First-principles data

According to PBEsol, tetragonal LiFeP (P4/nmm) has a unit cell volume of 77.38 Å³, a number of atoms in the cell of 6 and a volume per atom of 12.90 Å³.

At the LDA level, orthorhombic CoAgO4 (Amm2) shows a unit cell volume (Z = 2) of 116.2 Å³.

At the r²SCAN50 level, rhombohedral BiCrF6 (R-3) shows a unit cell volume (hexagonal axes, Z = 3) of 377.2 Å³.

According to HSE06+D3, rhombohedral PbBi2Te2S2 (R-3m) has a unit cell volume (hexagonal axes) of 596.4 Å³ and a number of atoms in the cell of 21.

According to r2SCAN, orthorhombic hafnium (Imm2) has a volume of the conventional unit cell of 1576 Å³, a number of atoms in the cell of 68 and a volume per atom of 23.17 Å³.

According to PET-OMat-S (machine-learned potential), cubic FeAu (Pm-3m) (remark: not the ground state) has a cell volume of 30.62 Å³, a number of formula units Z of 1 and a volume per atom of 15.31 Å³.

At the r2SCAN level, cubic Mg3Tm (Pm-3m) shows a unit-cell volume of 103.2 Å³ and a number of atoms in the cell of 4.

At the PET-OMat-S (machine-learned potential) level, cubic Fe7Ga (Fm-3m) shows a unit cell volume (32 atoms) of 384.9 Å³ and a volume per atom of 12.03 Å³.

At the r2SCAN level, orthorhombic Sr6Au5 (Immm) shows a unit cell volume (Z = 2) of 662.2 Å³.

At the PBE+U level, triclinic KMnB3O6 (P-1) shows a conventional cell volume (Z = 2) of 301.6 Å³ and a volume per atom of 13.71 Å³.

According to r2SCAN, orthorhombic yttrium monosilicide (Pnma) has a cell volume of 173.7 Å³ and a number of atoms in the cell of 8.

At the r2SCAN level, spinel cobalt ferrite (Fd-3m) shows a cell volume V of 603.2 Å³ and a number of atoms in the cell of 56.

According to LDA, CdI2-type tin diselenide has a unit cell volume (Z = 1) of 73.39 Å³.

According to r2SCAN, rhombohedral NiH3 (R-3c) has a unit cell volume (hexagonal axes) of 152.5 Å³ and a number of formula units Z of 6.

At the HSE06 level, CuInS2 (Pnma) shows a cell volume V of 313.2 Å³ and a number of atoms in the cell of 16.

According to PBEsol, Pt3PdSi4 (Pm) has a unit cell volume (8 atoms) of 118.4 Å³ and a volume per atom of 14.80 Å³.

At the r2SCAN level, tetragonal Sc3TaFe8 (P-4m2) shows a unit cell volume of 170.6 Å³ and a number of formula units Z of 1.

At the r2SCAN level, tetragonal ruthenium aluminide (I41/amd) shows a unit cell volume (8 atoms) of 109.9 Å³ and a volume per atom of 13.74 Å³.

At the r2SCAN level, AgGaSiTe4 (Pc) shows a unit cell volume (14 atoms) of 443.1 Å³.

According to optPBE-vdW, monoclinic Pb2Mn2S3Te (Pm) has a unit cell volume of 219.6 Å³ and a number of atoms in the cell of 8.

At the PET-OMat-S (machine-learned potential) level, orthorhombic Cu2GeSe3 (Imm2) shows a unit cell volume (Z = 2) of 267.8 Å³.

According to PBEsol+U, hexagonal LaZnSi (P63/mmc) has a unit-cell volume (Z = 2) of 130.4 Å³ and a volume per atom of 21.74 Å³.

At the r2SCAN level, tetragonal PtAl (P4/nmm) shows a unit cell volume of 59.12 Å³, a number of atoms in the cell of 4 and a volume per atom of 14.78 Å³.

At the r2SCAN level, tetragonal SrRhGa (P4/nmm) shows a volume of the conventional unit cell (6 atoms) of 143.5 Å³ and a volume per atom of 23.92 Å³.